crystal; symmetry; functional; remark; result
NpFe2Si2; I4/mmm; r2SCAN; doubtful: it relaxed to a cell whose proportions differ from the given one's by over 8%; "unit-cell volume (10 atoms) 158.8 Å³; volume per atom 15.88 Å³"
Mg3ZnO4; P4/mmm; PBEsol; -; "unit-cell volume 75.76 Å³; number of formula units Z 1"
TaTiWC3; I4mm; PET-OMat-S (machine-learned potential); -; "cell volume 128.0 Å³; number of atoms in the cell 12"
SnSiO4; P21/c; MACE-MPA-0 (machine-learned potential); -; "cell volume V 121.6 Å³; number of formula units Z 2"
Rb2S2; Immm; r²SCAN+rVV10; -; "unit cell volume 290.9 Å³; number of formula units Z 2"
CsK3Cl4; Pm-3m; PET-MAD-S 1.6 (machine-learned potential); -; "volume of the conventional unit cell 279.1 Å³; number of formula units Z 1"
SrMg5Bi4; P-3m1; PBEsol; -; "unit cell volume (Z = 1) 294.3 Å³; volume per atom 29.43 Å³"
In5AlAsP5; R3; PBEsol; -; volume of the unit cell (hexagonal axes, Z = 3) 893.3 Å³